Simulation summary

formula & space group & functional & result \\
\hline
CdClI & No. 10 & r2SCAN+D3(BJ) & unit cell volume 183.1 Å³; number of formula units Z 2 \\
AlVZn$_{2}$ & No. 123 & OFR2 & unit cell volume (Z = 1) 54.28 Å³ \\
HfKLaO$_{6}$Sn & No. 99 & PBEsol & unit cell volume 134.8 Å³; number of atoms in the cell 10; volume per atom 13.48 Å³ \\
IrPd$_{3}$ & No. 221 & r2SCAN & unit cell volume (Z = 1) 58.86 Å³; volume per atom 14.72 Å³ \\
Al$_{3}$As$_{2}$In$_{5}$P$_{2}$Sb$_{4}$ & No. 8 & PET-OMat-S+D3(BJ) (machine-learned potential) & unit cell volume 910.4 Å³; number of atoms in the cell 32; volume per atom 28.45 Å³ \\
NaLi2B2O4F & Ibam & r2SCAN & unit cell volume (Z = 4) 400.0 Å³; volume per atom 10.00 Å³ \\
As$_{3}$GaIn$_{3}$P & No. 156 & r2SCAN+D4 & unit cell volume (8 atoms) 208.6 Å³; volume per atom 26.08 Å³ \\
D8m Si$_{3}$W$_{5}$ & - & r2SCAN & unit cell volume 463.4 Å³; number of atoms in the cell 32 \\
Ge$_{2}$SiTa$_{3}$V$_{3}$ & No. 189 & HSE06 & unit cell volume 136.2 Å³; number of atoms in the cell 9 \\
Ga$_{2}$LiNaTe$_{4}$ & No. 82 & PBEsol & unit cell volume 506.9 Å³; number of atoms in the cell 16; volume per atom 31.68 Å³ \\
HfSiZr & No. 46 & BEEF-vdW & unit cell volume 228.5 Å³; number of formula units Z 4 \\
IrRh8 & I4/mmm & r2SCAN & unit cell volume 247.8 Å³; number of formula units Z 2 \\